ordered Hg0.8Cd0.2S (R3m, #160) | r2SCAN | cell volume V (hexagonal axes, 30 atoms): 777.3 Å³ | volume per atom: 25.91 Å³
A15 Zr3Hg | PBEsol | volume of the conventional unit cell (8 atoms): 168.6 Å³
Pb4SnTeS4 (R3m, #160) | r2SCAN+rVV10 | volume of the conventional unit cell (hexagonal axes, 30 atoms): 816.6 Å³ | volume per atom: 27.22 Å³
ScCr2Si2 (P2/c, #13) | PBE | unit cell volume (20 atoms): 287.0 Å³
CaAl2La (Fm-3m) | PET-OMAD-S (machine-learned potential) | volume of the unit cell (Z = 4): 402.5 Å³
ordered Na0.5Li0.5BaPdH3 (P-3m1, #164) | WC | cell volume (12 atoms): 179.2 Å³
Sr7V2H2O9 (Immm, #71) | r2SCAN | volume of the unit cell (40 atoms): 572.0 Å³
CeCu3B2 (P6/mmm, #191) | PET-OMat-S (machine-learned potential) | unit cell volume: 74.24 Å³ | number of formula units Z: 1
SbSBr (Pnma, #62) | r2SCAN+D3 | cell volume V: 322.7 Å³ | number of atoms in the cell: 12
Ca3Zn2Ga (P-3m1, #164) | MACE-MPA-0 (machine-learned potential) | unit cell volume (12 atoms): 299.2 Å³ | volume per atom: 24.94 Å³
Ba2B6O9(OH)4 (P2_1, #4) | r2SCAN+rVV10 | unit cell volume (Z = 2): 487.5 Å³ | volume per atom: 9.750 Å³
CdHf3N4 (Pm-3m, #221) | PET-OMAD-S (machine-learned potential) | cell volume: 93.65 Å³ | number of atoms in the cell: 8 | volume per atom: 11.71 Å³
Mg2PBr (P3m1, #156) | r2SCAN+rVV10 | volume of the conventional unit cell (Z = 1): 91.12 Å³
HfPtGe (P-62m, #189) | PBEsol | cell volume (9 atoms): 149.2 Å³
Zr2N (P-3m1, #164) | OFR2 | volume of the unit cell (3 atoms): 48.41 Å³ | volume per atom: 16.14 Å³
Co2TiSnO6 (R3) | rigid-ion Morse (force field) | volume of the conventional unit cell (hexagonal axes): 331.1 Å³ | number of formula units Z: 3
V2Mo (Fmmm, #69) | r2SCAN+SOC | volume of the conventional unit cell (Z = 4): 168.3 Å³
PdCo3GeSi3 (R3, #146) | PBEsol | unit cell volume (hexagonal axes): 280.9 Å³ | number of atoms in the cell: 24 | volume per atom: 11.70 Å³
K3Nb3O6(BO3)2 (Pmc2_1, #26) | r2SCAN | unit cell volume: 1061 Å³ | number of formula units Z: 4 | volume per atom: 13.26 Å³
Au2AgSn4 (R-3m, #166) | r2SCAN | volume of the unit cell (hexagonal axes, 21 atoms): 504.8 Å³
Rb2U2O7 (P2_1/c, #14) | r2SCAN | unit cell volume (Z = 2): 393.1 Å³
cubic CsPbBr3 (Pm-3m) | PBE | conventional cell volume (Z = 1): 216.7 Å³ | volume per atom: 43.35 Å³
Cd2B2O5 (P-1, #2) | PET-OMAD-S (machine-learned potential) | volume of the conventional unit cell (Z = 2): 210.5 Å³
AsCuS2 (P3m1) | WC | unit cell volume (4 atoms): 72.42 Å³ | volume per atom: 18.11 Å³
Ag5Cd3MnAlGe2Te6Se6 (P1, #1) | r2SCAN+rVV10 | volume of the unit cell (Z = 1): 683.8 Å³ | volume per atom: 28.49 Å³
ordered GeS0.5Se0.5 (P2_1/m, #11) | LDA | volume of the unit cell: 160.9 Å³ | number of atoms in the cell: 8
Zr6RhNi (Pm-3, #200) | PBEsol | volume of the unit cell: 152.3 Å³ | number of formula units Z: 1
PbMgSSe (P4/mmm) | PBEsol | volume of the unit cell (Z = 1): 93.91 Å³
CsVS3 (C222_1, #20) | PBEsol | volume of the conventional unit cell (20 atoms): 494.9 Å³
ordered InSbS1.5Te1.5 (P2/m, #10) | BEEF-vdW | cell volume (10 atoms): 295.4 Å³
ordered MgSe0.5Te0.5 (P-4m2, #115) | r2SCAN | unit-cell volume (4 atoms): 119.0 Å³
MgCuInTeS2 (Cm, #8) | r2SCAN | unit cell volume (12 atoms): 296.1 Å³